Simulation summary

Within r2SCAN for the defects, against the other code's G0W0 band edges, Ruddlesden–Popper Ba3Sn2O7 is found to have a p-type doping limit above the G0W0 VBM of 1.32 eV and an n-type doping limit below the G0W0 CBM of -0.59 eV.